DFT results

Compound & Symmetry & Theory & Remark & Result \\
\hline
IrSr3 & No. 148 & r2SCAN+rVV10 & with spin-orbit coupling & ΔE vs. competing phases 121 meV/atom \\
W3Sc2Li2TeO16 & No. 3 & r2SCAN & - & ΔE vs. competing phases -2 meV/atom; crystal binding energy relative to isolated atoms 5.95 eV/atom \\
TlNaS3 & No. 8 & r2SCAN+rVV10 & with spin-orbit coupling & ΔE vs. competing phases 62 meV/atom \\
Rb3Au2Br & P4/mmm & r2SCAN & with spin-orbit coupling & ΔE vs. competing phases 43 meV/atom \\
SnZnCu2Te3Se & No. 8 & r2SCAN & with spin-orbit coupling & ΔE vs. competing phases 41 meV/atom \\
WAs2Te2 & No. 160 & r2SCAN+rVV10 & - & ΔE vs. competing phases 23 meV/atom \\